Computed values

At the DFT-PBEsol level, GeSi2 (space group Imma) (at 6 GPa) shows a calculated band gap of 0.27 eV.